Simulation summary

Formula	Symmetry	Functional	Result
hexagonal WSi2	P6222	MACE-MPA-0+D3(BJ) (machine-learned potential)	volume of the conventional unit cell (Z = 3) 118.0 Å³
N2O2SnZn3	#6	r2SCAN	volume of the conventional unit cell (Z = 1) 101.9 Å³
HfNi2P2	#139	BEEF-vdW	volume of the conventional unit cell (Z = 2) 129.7 Å³
Au2SiY	#62	r2SCAN	volume of the conventional unit cell 304.3 Å³; number of formula units Z 4
BrCs2F3Pd	#38	SevenNet-0+D3(BJ) (machine-learned potential)	volume of the conventional unit cell 374.7 Å³; number of formula units Z 2
CdMg3Se2STe	Cm	PET-OMAD-S (machine-learned potential)	volume of the conventional unit cell (16 atoms) 436.2 Å³
GaB2NAs2	P3m1	AM05	volume of the conventional unit cell (6 atoms) 79.40 Å³
Cs2PbSe2	C2/c	PBE	volume of the conventional unit cell (Z = 4) 901.0 Å³; volume per atom 45.05 Å³
Al2BN4Sc	#6	PET-MAD-S 1.6 (machine-learned potential)	volume of the conventional unit cell (8 atoms) 79.84 Å³
PaRb2Se6Ta	#14	r²SCAN+rVV10	volume of the conventional unit cell (Z = 4) 1188 Å³; volume per atom 29.69 Å³
Pt2RuSc3	#123	PET-OMAD-S (machine-learned potential)	volume of the conventional unit cell (6 atoms) 100.3 Å³
RaNiCm2O5	Immm	r²SCAN+U	volume of the conventional unit cell (18 atoms) 267.7 Å³; volume per atom 14.87 Å³
Al2GaAs3	P1	GFN1-xTB (tight binding)	volume of the conventional unit cell 268.7 Å³; number of atoms in the cell 12
Ba3ZrTi2O9	P-3m1	PET-MAD-S 1.6+D3(BJ) (machine-learned potential)	volume of the conventional unit cell (15 atoms) 199.1 Å³
ScHf3N4	R-3m	r2SCAN	volume of the conventional unit cell (hexagonal axes) 276.7 Å³; number of atoms in the cell 24
L12 CoPd3	-	r2SCAN	volume of the conventional unit cell 56.96 Å³; number of formula units Z 1
Cs2FeSe2O6	R-3m	PBEsol	volume of the conventional unit cell (hexagonal axes, Z = 3) 565.6 Å³
Al2Ba3Pd6	#229	r2SCAN	volume of the conventional unit cell 991.8 Å³; number of formula units Z 4
CaO5Te2	#14	r2SCAN	volume of the conventional unit cell (32 atoms) 546.9 Å³; volume per atom 17.09 Å³
PdH	Pm-3m	r2SCAN	volume of the conventional unit cell (Z = 3) 58.44 Å³
Tl5OCl2F	Cmc21	r²SCAN+rVV10	volume of the conventional unit cell 925.6 Å³; number of formula units Z 4; volume per atom 25.71 Å³
Mg5O7Zn2	#166	MACE-MPA-0 (machine-learned potential)	volume of the conventional unit cell (hexagonal axes, 42 atoms) 411.5 Å³; volume per atom 9.798 Å³
Co5Fe3	#123	r2SCAN	volume of the conventional unit cell 90.40 Å³; number of formula units Z 1
CdO10Ti4Zn	#38	r2SCAN	volume of the conventional unit cell 443.0 Å³; number of atoms in the cell 32
Au2CdSiS2Se2	C2	HSE06	volume of the conventional unit cell (Z = 2) 386.5 Å³
Cs3KLi2P2	#6	PBEsol+D3	volume of the conventional unit cell 250.3 Å³; number of atoms in the cell 8
cesium tetrachloromercurate (Cs2HgCl4)	#62	LDA	volume of the conventional unit cell (Z = 4) 890.4 Å³
AlPtV	#194	MACE-MPA-0 (machine-learned potential)	volume of the conventional unit cell 86.77 Å³; number of atoms in the cell 6; volume per atom 14.46 Å³
HfV2S4Se2	P-3m1	rVV10	volume of the conventional unit cell 186.4 Å³; number of formula units Z 1
La3LuO6	#146	r2SCAN	volume of the conventional unit cell (hexagonal axes, 30 atoms) 492.3 Å³
Heusler Co2SnZr	-	WC	volume of the conventional unit cell 239.6 Å³; number of formula units Z 4
TaMnPt6	P4/mmm	r2SCAN	volume of the conventional unit cell (8 atoms) 122.5 Å³